Calculated properties

Within HSE06 + spin-orbit coupling, holes in K2PtAs2 (Cmcm) is found to have a Seebeck coefficient S at T = 300 K and doping concentration 1e+18 cm⁻³ of 626 uV/K, a Seebeck coefficient S at T = 300 K and doping concentration 1e+19 cm⁻³ of 428 uV/K, a Seebeck coefficient S at T = 300 K and doping concentration 1e+20 cm⁻³ of 229 uV/K and a Seebeck coefficient S at T = 300 K and doping concentration 1e+21 cm⁻³ of 31 uV/K. Zr5NbC6 (C2/m) was studied in DFT (r2SCAN), where its electrical resistivity due to phonon scattering at 300 K in the direction of highest conductivity, calculated with r²SCAN equals 19.49 μΩ cm. Within r2SCAN with hybrid band edges, amorphous Nb0.6Zr0.4O2.3 on 4H-SiC (remark: a learned potential made the glass) is found to have a valence band step from Nb$_{0.6}$Zr$_{0.4}$O$_{2.3}$ to 4H-SiC of 2.148 eV. cubic C(111) with an AgScSe$_2$(10$\bar{1}$0) overlayer was studied in r2SCAN+rVV10 with HSE06 band edges, where its valence band step from C to AgScSe$_2$ equals 1.29 eV and its conduction band step from C to AgScSe$_2$ equals -2.66 eV.